| Compound | Space group | System | Method | Remark | Result |
|---|---|---|---|---|---|
| CuIn₂PS₂ | I4̄m2 | free carriers (electrons) | r²SCAN + SOC | The undoped crystal's own electrons and holes change the coefficient by 10 μV/K or more up to 10¹⁸ per cm³ at 600 K and up to 10¹⁹ at 900 K, and the second set's often at heavier doping and lower temperature too. Those values hang on the gap, and on giving electrons and holes the same relaxation time. r2SCAN usually makes a gap too narrow. HSE06 gives these bands a gap of 0.97 eV | absolute Seebeck coefficient S(T = 300 K) at doping level N = 1e+18 cm⁻³ -174 uV/K; absolute Seebeck coefficient S(T = 300 K) at doping level N = 1e+19 cm⁻³ -63 uV/K; absolute Seebeck coefficient S(T = 300 K) at doping level N = 1e+20 cm⁻³ -24 uV/K |
| C₂₀H₁₂FeN₈Pd | P1̄ | valence-band holes | r²SCAN + SOC | - | absolute Seebeck coefficient S(T = 300 K) at doping level N = 1e+18 cm⁻³ 664 uV/K; absolute Seebeck coefficient S(T = 300 K) at doping level N = 1e+19 cm⁻³ 466 uV/K; absolute Seebeck coefficient S(T = 300 K) at doping level N = 1e+20 cm⁻³ 271 uV/K; absolute Seebeck coefficient S(T = 300 K) at doping level N = 1e+21 cm⁻³ 100 uV/K |
| vacancy-ordered double perovskite cesium platinum iodide | - | free carriers (electrons) | HSE06 + SOC | - | absolute Seebeck coefficient S(T = 300 K) at doping level N = 1e+18 cm⁻³ -460 uV/K; absolute Seebeck coefficient S(T = 300 K) at doping level N = 1e+19 cm⁻³ -266 uV/K; absolute Seebeck coefficient S(T = 300 K) at doping level N = 1e+20 cm⁻³ -102 uV/K; absolute Seebeck coefficient S(T = 300 K) at doping level N = 1e+21 cm⁻³ -23 uV/K |
| Mg₄TiN₄ | P1̄ | free carriers (electrons) | r²SCAN + SOC | - | absolute Seebeck coefficient S(T = 300 K) at doping level N = 1e+18 cm⁻³ -408 uV/K; absolute Seebeck coefficient S(T = 300 K) at doping level N = 1e+19 cm⁻³ -217 uV/K; absolute Seebeck coefficient S(T = 300 K) at doping level N = 1e+20 cm⁻³ -72 uV/K |
| Lu4Hf3O12 | P-1 | electrons | HSE06 + SOC | - | absolute Seebeck coefficient S(T = 300 K) at doping level N = 1e+18 cm⁻³ -480 uV/K; absolute Seebeck coefficient S(T = 300 K) at doping level N = 1e+19 cm⁻³ -289 uV/K; absolute Seebeck coefficient S(T = 300 K) at doping level N = 1e+20 cm⁻³ -148 uV/K; absolute Seebeck coefficient S(T = 300 K) at doping level N = 1e+21 cm⁻³ -58 uV/K |
| SrCaTeSe | R3m | free carriers (electrons) | HSE06 + SOC | - | absolute Seebeck coefficient S(T = 300 K) at doping level N = 1e+18 cm⁻³ -482 uV/K; absolute Seebeck coefficient S(T = 300 K) at doping level N = 1e+19 cm⁻³ -287 uV/K; absolute Seebeck coefficient S(T = 300 K) at doping level N = 1e+20 cm⁻³ -116 uV/K; absolute Seebeck coefficient S(T = 300 K) at doping level N = 1e+21 cm⁻³ -28 uV/K |
| BaCaTe₂ | R3̄m | free carriers (electrons) | r²SCAN + SOC | - | absolute Seebeck coefficient S(T = 300 K) at doping level N = 1e+18 cm⁻³ -488 uV/K; absolute Seebeck coefficient S(T = 300 K) at doping level N = 1e+19 cm⁻³ -293 uV/K; absolute Seebeck coefficient S(T = 300 K) at doping level N = 1e+20 cm⁻³ -120 uV/K; absolute Seebeck coefficient S(T = 300 K) at doping level N = 1e+21 cm⁻³ -30 uV/K |
| NbVO₅ | Pnma | valence-band holes | HSE06 + SOC | - | absolute Seebeck coefficient S(T = 300 K) at doping level N = 1e+18 cm⁻³ 673 uV/K; absolute Seebeck coefficient S(T = 300 K) at doping level N = 1e+19 cm⁻³ 474 uV/K; absolute Seebeck coefficient S(T = 300 K) at doping level N = 1e+20 cm⁻³ 278 uV/K; absolute Seebeck coefficient S(T = 300 K) at doping level N = 1e+21 cm⁻³ 100 uV/K |
| SnGeS₃ | P2₁/c | valence-band holes | HSE06 + SOC | - | absolute Seebeck coefficient S(T = 300 K) at doping level N = 1e+18 cm⁻³ 461 uV/K; absolute Seebeck coefficient S(T = 300 K) at doping level N = 1e+19 cm⁻³ 266 uV/K; absolute Seebeck coefficient S(T = 300 K) at doping level N = 1e+20 cm⁻³ 101 uV/K; absolute Seebeck coefficient S(T = 300 K) at doping level N = 1e+21 cm⁻³ 43 uV/K |
| Ba4Au2AsP | P2/m | electrons | r²SCAN + SOC | The undoped crystal's own electrons and holes change the coefficient by 10 μV/K or more up to 10¹⁸ per cm³ at 600 K and up to 10¹⁹ at 900 K, and the second set's often at heavier doping and lower temperature too. Those values hang on the gap, and on giving electrons and holes the same relaxation time. r2SCAN usually makes a gap too narrow. HSE06 gives these bands a gap of 0.93 eV | absolute Seebeck coefficient S(T = 300 K) at doping level N = 1e+18 cm⁻³ -429 uV/K; absolute Seebeck coefficient S(T = 300 K) at doping level N = 1e+19 cm⁻³ -244 uV/K; absolute Seebeck coefficient S(T = 300 K) at doping level N = 1e+20 cm⁻³ -98 uV/K; absolute Seebeck coefficient S(T = 300 K) at doping level N = 1e+21 cm⁻³ -29 uV/K |
| AgGaGeSe4 | I-4 | electrons | r²SCAN + SOC | - | absolute Seebeck coefficient S(T = 300 K) at doping level N = 1e+18 cm⁻³ -309 uV/K; absolute Seebeck coefficient S(T = 300 K) at doping level N = 1e+19 cm⁻³ -136 uV/K; absolute Seebeck coefficient S(T = 300 K) at doping level N = 1e+20 cm⁻³ -76 uV/K; absolute Seebeck coefficient S(T = 300 K) at doping level N = 1e+21 cm⁻³ -49 uV/K |
| CaPdP₂O₇ | Imma | valence-band holes | r²SCAN + SOC | The undoped crystal's own electrons and holes change the coefficient by 10 μV/K or more up to 10¹⁸ per cm³ at 600 K and up to 10¹⁹ at 900 K, and the second set's often at heavier doping and lower temperature too. Those values hang on the gap, and on giving electrons and holes the same relaxation time. r2SCAN usually makes a gap too narrow. HSE06 gives these bands a gap of 2.38 eV | absolute Seebeck coefficient S(T = 300 K) at doping level N = 1e+18 cm⁻³ 670 uV/K; absolute Seebeck coefficient S(T = 300 K) at doping level N = 1e+19 cm⁻³ 471 uV/K; absolute Seebeck coefficient S(T = 300 K) at doping level N = 1e+20 cm⁻³ 271 uV/K; absolute Seebeck coefficient S(T = 300 K) at doping level N = 1e+21 cm⁻³ 55 uV/K |
| Ba₂GaTaO₆ | Fm3̄m | valence-band holes | HSE06 + SOC | - | absolute Seebeck coefficient S(T = 300 K) at doping level N = 1e+18 cm⁻³ 740 uV/K; absolute Seebeck coefficient S(T = 300 K) at doping level N = 1e+19 cm⁻³ 542 uV/K; absolute Seebeck coefficient S(T = 300 K) at doping level N = 1e+20 cm⁻³ 345 uV/K; absolute Seebeck coefficient S(T = 300 K) at doping level N = 1e+21 cm⁻³ 160 uV/K |
| BaTeSe | Imm2 | free carriers (electrons) | HSE06 + SOC | - | absolute Seebeck coefficient S(T = 300 K) at doping level N = 1e+21 cm⁻³ -2 uV/K |
| h-boron nitride | P6₃/mmc | free carriers (electrons) | r²SCAN + SOC | - | absolute Seebeck coefficient S(T = 300 K) at doping level N = 1e+18 cm⁻³ -480 uV/K; absolute Seebeck coefficient S(T = 300 K) at doping level N = 1e+19 cm⁻³ -285 uV/K; absolute Seebeck coefficient S(T = 300 K) at doping level N = 1e+20 cm⁻³ -115 uV/K; absolute Seebeck coefficient S(T = 300 K) at doping level N = 1e+21 cm⁻³ -33 uV/K |
| La₂MgPdO₆ | P2₁/c | free carriers (electrons) | HSE06 + SOC | - | absolute Seebeck coefficient S(T = 300 K) at doping level N = 1e+18 cm⁻³ -642 uV/K; absolute Seebeck coefficient S(T = 300 K) at doping level N = 1e+19 cm⁻³ -444 uV/K; absolute Seebeck coefficient S(T = 300 K) at doping level N = 1e+20 cm⁻³ -251 uV/K; absolute Seebeck coefficient S(T = 300 K) at doping level N = 1e+21 cm⁻³ -91 uV/K |
| Cu₂ZrTeSeS | C2/m | valence-band holes | HSE06 + SOC | - | absolute Seebeck coefficient S(T = 300 K) at doping level N = 1e+18 cm⁻³ 416 uV/K; absolute Seebeck coefficient S(T = 300 K) at doping level N = 1e+19 cm⁻³ 225 uV/K; absolute Seebeck coefficient S(T = 300 K) at doping level N = 1e+20 cm⁻³ 65 uV/K |
| tetragonal strontium hafnate | - | free carriers (electrons) | HSE06 + SOC | - | absolute Seebeck coefficient S(T = 300 K) at doping level N = 1e+18 cm⁻³ -458 uV/K; absolute Seebeck coefficient S(T = 300 K) at doping level N = 1e+19 cm⁻³ -267 uV/K; absolute Seebeck coefficient S(T = 300 K) at doping level N = 1e+20 cm⁻³ -122 uV/K; absolute Seebeck coefficient S(T = 300 K) at doping level N = 1e+21 cm⁻³ -41 uV/K |
| YAg(CO₃)₂ | C2/c | free carriers (electrons) | r²SCAN + SOC | - | absolute Seebeck coefficient S(T = 300 K) at doping level N = 1e+18 cm⁻³ -471 uV/K; absolute Seebeck coefficient S(T = 300 K) at doping level N = 1e+19 cm⁻³ -276 uV/K; absolute Seebeck coefficient S(T = 300 K) at doping level N = 1e+20 cm⁻³ -108 uV/K; absolute Seebeck coefficient S(T = 300 K) at doping level N = 1e+21 cm⁻³ -27 uV/K |
| A-type Pr2O3 | P-3m1 | electrons | HSE06 | - | absolute Seebeck coefficient S(T = 300 K) at doping level N = 1e+18 cm⁻³ -518 uV/K; absolute Seebeck coefficient S(T = 300 K) at doping level N = 1e+19 cm⁻³ -321 uV/K; absolute Seebeck coefficient S(T = 300 K) at doping level N = 1e+20 cm⁻³ -142 uV/K; absolute Seebeck coefficient S(T = 300 K) at doping level N = 1e+21 cm⁻³ -56 uV/K |
| CsSbS₂ | P2₁/c | free carriers (electrons) | HSE06 + SOC | - | absolute Seebeck coefficient S(T = 300 K) at doping level N = 1e+18 cm⁻³ -539 uV/K; absolute Seebeck coefficient S(T = 300 K) at doping level N = 1e+19 cm⁻³ -342 uV/K; absolute Seebeck coefficient S(T = 300 K) at doping level N = 1e+20 cm⁻³ -152 uV/K; absolute Seebeck coefficient S(T = 300 K) at doping level N = 1e+21 cm⁻³ -14 uV/K |
| Sr₂ScAlO₅ | Ima2 | valence-band holes | HSE06 + SOC | - | absolute Seebeck coefficient S(T = 300 K) at doping level N = 1e+18 cm⁻³ 602 uV/K; absolute Seebeck coefficient S(T = 300 K) at doping level N = 1e+19 cm⁻³ 404 uV/K; absolute Seebeck coefficient S(T = 300 K) at doping level N = 1e+20 cm⁻³ 215 uV/K; absolute Seebeck coefficient S(T = 300 K) at doping level N = 1e+21 cm⁻³ 74 uV/K |
| cubic BaPtAs | - | valence-band holes | r²SCAN + SOC | The undoped crystal's own electrons and holes change the coefficient by 10 μV/K or more up to 10²¹ per cm³ at 300 K, up to 10²¹ at 600 K and up to 10²¹ at 900 K, and the second set's often at heavier doping and lower temperature too. Those values, of which some even have their sign reversed, hang on the overlap, and on giving electrons and holes the same relaxation time. r2SCAN can close a real gap. HSE06 gives these bands no gap | absolute Seebeck coefficient S(T = 300 K) at doping level N = 1e+18 cm⁻³ 22 uV/K; absolute Seebeck coefficient S(T = 300 K) at doping level N = 1e+19 cm⁻³ 22 uV/K; absolute Seebeck coefficient S(T = 300 K) at doping level N = 1e+20 cm⁻³ 24 uV/K; absolute Seebeck coefficient S(T = 300 K) at doping level N = 1e+21 cm⁻³ 24 uV/K |
| rock salt calcium polonide | - | valence-band holes | HSE06 + SOC | - | absolute Seebeck coefficient S(T = 300 K) at doping level N = 1e+18 cm⁻³ 395 uV/K; absolute Seebeck coefficient S(T = 300 K) at doping level N = 1e+19 cm⁻³ 206 uV/K; absolute Seebeck coefficient S(T = 300 K) at doping level N = 1e+20 cm⁻³ 67 uV/K |